Within Boltzmann equation in the hybrid HSE06, PbAl<sub>2</sub>O(BO<sub>3</sub>)<sub>2</sub> (space group R32) is found to have a HSE06 BTE fraction of phonon thermal conductivity arising from intermode tunneling at 300 K of 18.00 %, a lattice thermal conductivity anisotropy ratio κ<sub>max</sub>/κ<sub>min</sub> at 300 K (BTE, HSE06) of 1.58, a κ<sub>L</sub> along the lowest-κ direction at 300 K (HSE06, BTE) of 1.50 W/(m·K), an average phonon linewidth as a percentage of frequency at 300 K from a BTE calculation at the HSE06 level of 4.60 % and a κ<sub>l</sub>,avg (HSE06, T = 300 K) of 2.07 W/(m·K).